First-principles data

| Compound | Space group | Functional | Theoretical minimum direct energy gap [eV] |
|---|---|---|---|
| K2PtF6 | P-3m1 | DFT-HSE06 | 4.87 |